Simulation summary

At the PET-MAD-S 1.6 (machine-learned potential) level, Sc₄AlInN₆ (space group No. 8) shows a volume of the conventional unit cell (24 atoms) of 265.5 Å³.

According to DFT-r2SCAN, CeTmS₃ (space group No. 11) has a cell volume V of 916.4 Å³ and a number of formula units Z of 8.

According to DFT-PBEsol, ordered Sn₀.₂₅Si₀.₇₅ (space group No. 59) has a unit-cell volume (8 atoms) of 185.9 Å³.

At the DFT-PBEsol level, Al₂GeO₅ (space group No. 63) shows a cell volume V of 318.8 Å³ and a number of atoms in the cell of 32.

At the DFT-r2SCAN level, ZrMn₂ (space group No. 194) shows a cell volume of 199.4 Å³, a number of formula units Z of 4 and a volume per atom of 16.62 Å³.

At the DFT-r2SCAN level, stishovite (SiO2) (space group P42/mnm) shows a volume of the unit cell (6 atoms) of 46.74 Å³.

At the DFT-r2SCAN level, CrCoIrPdPtZn₃ (space group No. 129) shows a unit-cell volume of 218.4 Å³ and a number of formula units Z of 2.

At the MACE-MPA-0 (machine-learned potential) level, ZrPdAg (space group No. 107) shows a volume of the conventional unit cell (6 atoms) of 111.2 Å³.

At the DFT-PBE level, ordered Zn₀.₇₅Cd₀.₂₅Se (space group No. 215) shows a unit cell volume of 200.5 Å³, a number of atoms in the cell of 8 and a volume per atom of 25.07 Å³.

At the HSE06+D3(BJ) level, ordered CuBr₀.₅I₀.₅ (space group No. 101) shows a cell volume (8 atoms) of 210.9 Å³ and a volume per atom of 26.37 Å³.

At the PBE+D3(BJ) level, ordered GaTe₀.₅Se₀.₅ (space group No. 186) shows a unit cell volume of 436.2 Å³ and a number of atoms in the cell of 16.

At the DFT-PBE level, RbMgBi (space group No. 129) shows a unit cell volume (Z = 2) of 221.9 Å³.